DFT results

Calculations on Ti4C2GeZn in P-6m2 with SevenNet-l3i5 (machine-learned potential) (remark: without LO-TO splitting) yield a highest Γ-point phonon frequency of 576 cm^-1. Calculations on (CH3Cl)2(Cl2) in P-1 with hybrid DFT (HSE06) yield a calculated band gap of 4.27 eV. With DFT (r2SCAN), we obtain for Al2VS4 in C2/m an absolute value of eQV_zz/h at the vanadium nucleus of 1.59 MHz and a highest NQR transition frequency for V of 0.324 MHz. With DFT (r2SCAN), we obtain for L10 CoPt in P4/mmm a plasma frequency of 6.98 eV, a r.m.s. Fermi speed of 6.00 ×10⁵ m/s, a figure of merit ρ_0λ of 7.32 ×10⁻¹⁶ Ω m², a lowest plasma frequency ω_p of 6.38 eV, a largest principal value of ω_p of 7.26 eV and a ρ × λ (best axis) of 6.67 ×10⁻¹⁶ Ω m².